Simulation summary

Q: What does r2SCAN+rVV10 give for ZnSb2F8 (space group C2/m)?
A: The volume of the unit cell (22 atoms) is 310.6 Å³ and the volume per atom is 14.12 Å³.

Q: What does MACE-MPA-0 (machine-learned potential) give for greenockite (CdS)?
A: The conventional cell volume (Z = 2) is 105.3 Å³.

Q: What does DFT (PBE) give for Ge2BiSb3Se8 (space group C222)?
A: The unit cell volume (28 atoms) is 757.3 Å³ and the volume per atom is 27.05 Å³.

Q: What does DFT (r2SCAN) give for TiSr2SiO6 (space group P4/mmm)?
A: The cell volume V is 109.0 Å³, the number of atoms in the cell is 10 and the volume per atom is 10.90 Å³.

Q: What does r2SCAN+rVV10 give for InTl3BaPo3 (space group Fmm2)?
A: The unit cell volume (64 atoms) is 2315 Å³ and the volume per atom is 36.17 Å³.

Task: estimate the r2SCAN-L result for Ni2TiAl (space group Fm-3m).
Answer: conventional cell volume (16 atoms) 201.9 Å³ and volume per atom 12.62 Å³

Task: estimate the hybrid DFT (HSE06) result for LiBiTe2 (space group R-3m).
Answer: conventional cell volume (hexagonal axes, Z = 3) 351.8 Å³

Task: estimate the DFT (PBEsol) result for ordered Cs1.5Rb0.5N3Br (space group P4).
Answer: unit cell volume 311.3 Å³ and number of atoms in the cell 12

Q: What does DFT (r2SCAN) give for ZnSO4 (space group F-43m)?
A: The unit-cell volume (Z = 4) is 472.6 Å³.

Task: estimate the DFT (r2SCAN) result for KRb2AsF6 (space group Fm-3m).
Answer: unit cell volume 749.6 Å³, number of atoms in the cell 40 and volume per atom 18.74 Å³

Task: estimate the PBEsol+D3 result for CaHF (space group F-43m).
Answer: unit cell volume 155.1 Å³ and number of atoms in the cell 12

Task: estimate the DFT (r2SCAN) result for Sc2PtAl3 (space group R-3m).
Answer: unit cell volume (hexagonal axes) 310.5 Å³ and number of formula units Z 3

Q: What does DFT (r2SCAN) give for KPb2 (space group Fd-3m) (remark: doubtful: the k-mesh, or the interpolation on it, may be too coarse)?
A: The unit-cell volume is 836.9 Å³, the number of formula units Z is 8 and the volume per atom is 34.87 Å³.

Q: What does DFT (PBEsol) give for Ag2ZrHf (space group P4mm)?
A: The unit-cell volume is 76.39 Å³, the number of formula units Z is 1 and the volume per atom is 19.10 Å³.

Task: estimate the DFT (r2SCAN) result for Ag3Hg4 (space group I4/mmm).
Answer: cell volume V (14 atoms) 286.9 Å³ and volume per atom 20.49 Å³

Task: estimate the PET-OMAD-S (machine-learned potential) result for β-pyrochlore Os2KO6.
Answer: cell volume V 1028 Å³ and number of atoms in the cell 72